With r2SCAN+rVV10, we obtain for Cd2AlAsCl4 (I41/a, tetragonal) a magnetic moment of 0.00 μB per formula unit.
With r2SCAN meta-GGA, we obtain for NaFe3O2F6 (P21/c, monoclinic) a net magnetic moment of 0.00 μB per formula unit.
With r2SCAN+U, we obtain for SrCa7Mn6Fe2O24 (Amm2, orthorhombic) a magnetic moment per formula unit of 14.0 μB.
Calculations on vanadium(IV) oxide (Imma, orthorhombic) with DFT (PBE) (remark: another spin order may be lower) yield a total magnetic moment per formula unit of 1.00 μB.
Calculations on CuHg(SeO3)2 (P21/c, monoclinic) with SCAN yield a total magnetic moment of 1.0 μB/formula unit.
With r2SCAN+rVV10, we obtain for ReO3-type aluminium trifluoride a net magnetic moment of 0.00 μB per formula unit.
With r2SCAN+rVV10, we obtain for Ca5Pb2S2I10 (P3m1, trigonal) a net moment of 0.00 μB/formula unit.
Calculations on hafnium dodecaboride (Fm-3m, cubic) with r2SCAN meta-GGA yield a magnetic moment of 0.00 μB per formula unit.
Calculations on MoMn (Cmme, orthorhombic) with r2SCAN meta-GGA yield a magnetic moment of 0.00 μB per formula unit.
With HSE06 hybrid DFT, we obtain for Sr2MnTeO6 (Fm-3m, cubic) a net magnetic moment of 0.00 μB per formula unit.
With PBEsol+SOC, we obtain for Ce3Tl3Se2STe3 (Cm, monoclinic) (remark: another spin order may be lower) a net magnetic moment of 2.87 μB per formula unit.
With r2SCAN+rVV10, we obtain for BaCu2Se3 (P21/m, monoclinic) a total magnetic moment of 0.00 μB per formula unit.
With r2SCAN meta-GGA, we obtain for KLi2P (Pmmn, orthorhombic) a magnetic moment of 0.00 μB per formula unit.
Calculations on MgBe2 (P6/mmm, hexagonal) with r2SCAN meta-GGA yield a total magnetic moment of 0.00 μB per formula unit.
Calculations on K2MgMnF6 (P4/mmm) with r2SCAN+U yield a magnetic moment of 0.00 μB per formula unit.
With r2SCAN meta-GGA, we obtain for Fe13Ge3 (Amm2, orthorhombic) a total spin moment of 33.70 μB per formula unit.
With DFT (PBEsol), we obtain for RuCo4Rh4 (Cm, monoclinic) (remark: another spin order may be lower) a magnetic moment per formula unit of 5.02 μB.
Calculations on β-bismuth iron oxide with r2SCAN+U yield a magnetic moment of 0.00 μB/formula unit.
Calculations on Fe3AlB (Pm-3m, cubic) with DFT-LDA (remark: another spin order may be lower) yield a total magnetic moment of 3.50 μB per formula unit.
With r2SCAN meta-GGA, we obtain for NaTlCl2 (R-3m, rhombohedral) a total spin moment of 0.00 μB per formula unit.
With r2SCAN+rVV10, we obtain for Tl2SiF6 (P63mc) a total spin moment of 0.00 μB/formula unit.
With r2SCAN meta-GGA, we obtain for Na3B7O12 (P-1, triclinic) a total magnetic moment per formula unit of 0.00 μB.
Calculations on K2NaAlAs2 (Ibam, orthorhombic) with r2SCAN meta-GGA yield a magnetic moment of 0.00 μB per formula unit.
Calculations on La3Ni (Pnma) with DFT (PBEsol) yield a net moment of 0.00 μB/formula unit.